crystal; space group; method; result
C11H12F3NO2; P21; r2SCAN+rVV10; "unit cell volume (Z = 2) 556.8 Å³; volume per atom 9.600 Å³"
strontium lead telluride (Sr3PbTe4); Pmmm; rev-vdW-DF2; "unit cell volume 291.4 Å³; number of formula units Z 1"
Mg8OTe7; P3m1; PET-MAD-S 1.6 (machine-learned potential); "unit cell volume (Z = 1) 475.7 Å³; volume per atom 29.73 Å³"
GeSi5Sn4; I-4m2; PET-OMat-S (machine-learned potential); "unit cell volume 534.0 Å³; number of atoms in the cell 20"